{"formula": "silver chromium disulfide", "sg": "R3m", "xc": "GW (G₀W₀@r²SCAN)", "calculated energy gap [eV]": 2.2}
{"formula": "Ta2Se", "sg": "P4/nmm", "case": "neutral Ta vacancy, site 2c at 0.25 0.25 0.76, Ta-rich", "xc": "r²SCAN+rVV10", "unrelaxed formation energy E_f [eV]": 1.07, "total magnetic moment change ΔM [μ_B]": 0.0}
{"formula": "C₁₆H₁₈CuO₁₀", "sg": "P1̄", "xc": "r²SCAN+rVV10", "EFG tensor eigenvalue V_zz for Cu [×10²¹ V/m²]": -9.12, "Cu quadrupolar asymmetry parameter η_Q": 0.15, "absolute value of the nuclear quadrupole coupling constant of copper [MHz]": 48.5, "highest zero-field quadrupole resonance frequency of the Cu nuclei [MHz]": 24.4}
{"formula": "Cs₃RuCl₇", "sg": "P4/mbm", "xc": "r²SCAN+rVV10", "average Bader volume of Cs [Å3]": 37.9, "average Bader volume of Ru [Å3]": 12.3, "average Bader volume of Cl [Å3]": 31.3}
{"formula": "Sr₄HfTiGe₂O₁₂", "sg": "P3₂21", "xc": "r²SCAN", "bulk modulus [GPa]": 187}
{"formula": "Tl₃AsS₄", "sg": "Pnma", "xc": "r²SCAN0", "E_form [eV/atom]": -0.4}
{"formula": "LaHfSbO₆", "sg": "P312", "xc": "r²SCAN", "nearest-neighbour bond length d(Sb–O) [Å]": 1.99, "nearest-neighbour bond length d(Hf–O) [Å]": 2.09, "nearest-neighbour bond length d(La–O) [Å]": 2.47}
{"formula": "CrNi₆Au", "sg": "P4/mmm", "xc": "r²SCAN", "μ_0M [T]": 0.32, "DOS spin polarization at E_F [%]": -38}